Simulation summary

the learned potential PET-MAD predicts that RbLi3Cl4 (Pmmm) has an energy above the crystal of the lowest-lying other structure found after optimizing both solely with an ML potential of -31 meV/atom.